First-principles data

time-dependent r2SCAN run on IrRe3W4 (No. 229) finished: TDDFT principal electron energy-loss peak position = 27.2 eV
r2SCAN shifted to the HSE06 gap run on AcC2LiN4 (No. 11) finished: refractive index extrapolated to infinite wavelength = 1.97, high-frequency relative permittivity = 3.88, refractive index n (λ = 589 nm) = 2.02, optical birefringence (λ → ∞) = 0.404, optical anisotropy Δn (589 nm) = 0.444, Abbe coefficient = 30
DFT (r2SCAN) run on Sc5PS4 (Immm), (010) surface, 10.3 Å film finished: WF = 2.76 eV
DFT (r2SCAN) run on SrP2O6 (strontium metaphosphate) (No. 14), 600 K finished: lattice thermal conductivity κ_L = 1.2 W/m-K, phonon thermal conductivity of the isotopically pure crystal = 1.2 W/m-K, lattice thermal conductivity κ_L for 100 nm grains = 1.1 W/m-K, thermal diffusivity due to phonons = 0.48 mm²/s, volumetric heat capacity at constant volume = 2.48 MJ/(m³ K), anharmonic linewidth/frequency (heat-capacity-weighted, %) = 6.4
r2SCAN+U run on O4V2Zn (No. 1) finished: formation energy per atom = -2.31 eV per atom
DFT-PBEsol run on Sr3Cr2O6 (I4/mmm) (remark: without LO-TO splitting) finished: highest optical phonon frequency at Γ = 654 1/cm
optPBE-vdW run on α-molybdic oxide, point defect Ge_O (site 1 of 3), 8.33% Ge-doped (remark: doubtful) finished: net spin magnetisation per cell = 0.231 μ_B, max. atomic spin moment m_s = 0.147 μ_B
DFT (r2SCAN) run on Ca2O8V3 (No. 12) finished: bulk modulus = 129 GPa
DFT (r2SCAN) run on Li5O5Pt (No. 12) finished: mean atomic spin moment of platinum including its induced spin density = 0.99 μ_B
DFT (r2SCAN) run on FGdO3Te (No. 11), Gd-155 Moessbauer spectrometry finished: Gd isomer shift relative to the SmPd3 source = 0.56 mm/s, quadrupole coupling eQV_zz at the Gd site = 2.79 mm/s, principal EFG component V_zz at the Gd site = 6.35 ×10²¹ V/m², asymmetry parameter of the electric field gradient at Gd = 0.49
DFT (r2SCAN) run on AgBa2Ge2Si (No. 69) finished: L* value = 72, color coordinate a* = -3, b* coordinate in CIELAB colour space = 4, C* (CIELAB color) = 5
DFT (r2SCAN) run on Ba2BeH6 (No. 164) finished: distance between the nearest beryllium and hydrogen atoms = 1.68 angstrom, distance between the nearest barium and hydrogen atoms = 2.68 angstrom
DFT (r2SCAN) run on AgCu3 (No. 12) finished: volume = 13.0 Å³/atom
r2SCAN+rVV10 run on HfSe3Sn (No. 11) finished: formation energy per atom = -1.04 eV per atom
r2SCAN+U+rVV10 run on BaCl4Fe (No. 98) finished: formation energy per atom = -2.00 eV per atom
DFT (r2SCAN) run on AgIr2Mo4Pt (No. 25) finished: calculated E_g = 0.00 eV
DFT (r2SCAN) run on NaAlUO5 (C2/c) finished: O 2p PDOS per atom integrated over occupied states = 4.8, VBM-referenced center of mass of the occupied O 2p partial DOS = -1.97 eV
hybrid DFT (HSE06) run on O8Se2TlY (No. 12) finished: calculated E_g = 5.55 eV
DD-r2SCANH run on aragonite (calcium carbonate) finished: calculated E_g = 8.56 eV
DFT (r2SCAN) run on AmKNb4O12 (No. 38) finished: saturation magnetisation μ_0M_s = 0.29 T
r2SCAN with spin–orbit coupling run on Ag2Al2SeTe3 (No. 5), electrons in the conduction band finished: S (300 K, doping 1e+18 cm⁻³) = -257 μV K⁻¹, S (300 K, doping 1e+19 cm⁻³) = -96 μV K⁻¹, S (300 K, doping 1e+20 cm⁻³) = -27 μV K⁻¹
hybrid DFT (HSE06) run on Li4MgReO6 (C2) finished: calculated E_g = 1.69 eV
DFT-PBEsol run on AlC4MoTi6 (No. 187) finished: volume = 12.3 Å³/atom
r2SCAN shifted to the HSE06 gap run on CoGdH6 (No. 166) finished: energy at which direct absorption first reaches 1 per micrometre = 3.63 eV, calculated E_onset − E_g = 1.05 eV, energy at which direct absorption first reaches 10 per micrometre = 3.94 eV, absorption coefficient at 589 nm from direct transitions = 0.00 per μm, ideal solar cell efficiency η (thickness L = 0.5 μm, direct absorption) = 0.5 %